formula, space group, functional, calculated energy gap for one spin direction [eV]
SrCmN₂, No. 166, HSE, 3.20
CuCo₃S₈, No. 148, HSE, 1.99